Calculated properties

We ran r2SCAN on AlMg<sub>2</sub>O<sub>5</sub>Sc (space group R3m, No. 160) and found that its M<sub>tot</sub> is 0.00 μB per formula unit. We ran r2SCAN on AsRh<sub>7</sub> (space group Fm-3m, No. 225) and found that its M<sub>tot</sub> per f.u. is 0.00 Bohr magnetons.